r2SCAN run on AuIn2 (space group P21/m) finished: partial DOS of Au 5d states at EF per eV and Au atom = 0.089, partial DOS of In 5s states at EF per eV and In atom = 0.13, partial DOS of In 5p states at EF per eV and In atom = 0.34
r2SCAN run on O5PaRbV (space group C2/c, No. 15) finished: energy above the convex hull = 76 meV atom⁻¹, cohesive energy = 6.29 eV atom⁻¹, theoretical density = 5.42 g/cm^3, E_form (SOC) = -3.049 eV atom⁻¹
r2SCAN run on Ru3Sc2Si5 (space group Ibam, No. 72) finished: Bader partial charge averaged over Sc sites = 1.64 e, Bader partial charge averaged over Ru sites = -1.35 e, Bader partial charge averaged over Si sites = 0.16 e
r²SCAN+rVV10 run on Rb3BiU3Se8 (space group R-3m) finished: magnitude of the Bi quadrupole coupling constant = 146 MHz, highest Bi NQR frequency = 24.3 MHz
r²SCAN + spin-orbit coupling run on NbMnRhGa (space group F-43m) finished: m_orb(Rh) for M ∥ a = -0.005 Bohr magnetons
PBEsol run on Zn6S2TeSe3 (space group P1), +0.75% uniaxial strain along [001] (remark: doubtful) finished: mean electronic dielectric constant ε∞ = 7.338, static refractive index n(0) averaged over directions = 2.709
r2SCAN run on Fe2La3O10 (space group C2/m, No. 12), (021) face, top layer O, then O, O and Fe and, on the other side, top layer O, then O finished: mean surface energy γ = 0.56 J m-2, average isotropic surface stress (positive = tensile) = 0.3 N/m
rev-vdW-DF2 run on Ti2Ni (space group Fd-3m), As substituting for Ni, 1 in 8 finished: density of electronic states g(E) within roughly 0.4 eV on either side of the Fermi level = 1.399 states/eV per atom
r²SCAN+rVV10 run on Ba3BrTl (space group P2_1/m, No. 11) finished: Bader partial charge averaged over Ba sites = 0.99 e, Bader partial charge averaged over Tl sites = -2.06 e, Bader partial charge averaged over Br sites = -0.91 e
r²SCAN + spin-orbit coupling run on CuNiSe2 (space group Pc, No. 7) finished: magnetization due to electron spin = 0.11 T
r2SCAN run on In3Pt4Sr2Y (space group P-4m2, No. 115) finished: intraband plasma frequency = 3.74 eV, rms Fermi velocity ⟨v_F²⟩^(1/2) = 5.10 ×10⁵ m/s, ρλ = 19.2 ×10⁻¹⁶ Ω m², lowest plasma frequency ωp = 2.33 eV, largest principal value of ωp = 4.27 eV, best-axis ρλ = 15.1 ×10⁻¹⁶ Ω m²
r2SCAN run on Bi2HfMgO6 (space group P2_1/c, No. 14), 4f core orbital of hafnium, reference: hafnium, in space group 194 finished: binding energy below the valence band edge = 14.26 eV, core-level shift = 0.06 eV, core-level shift in the initial-state approximation = -1.67 eV, final-state part of the XPS binding energy shift = 1.72 eV
r2SCAN run on AgGa24B7N32 (space group P1) finished: theoretical density = 5.76 g/cm^3, energy relative to the most stable decomposition products = 266 meV atom⁻¹, cohesive energy = 4.71 eV atom⁻¹
r2SCAN run on CuLaZn (space group C2/m, No. 12) finished: DOS at EF = 0.54 per eV per atom
r2SCAN run on SrPtGe2 (space group R-3m) finished: dNN(Pt–Ge) = 2.57 Å, dNN(Sr–Ge) = 3.16 Å
r2SCAN run on In2Te9Zn7 (space group R3m, No. 160) finished: theoretical density = 5.79 g/cm^3, energy relative to the most stable decomposition products = 34 meV atom⁻¹, cohesive energy = 2.49 eV atom⁻¹, DOS at the Fermi level = 0.06 per eV per atom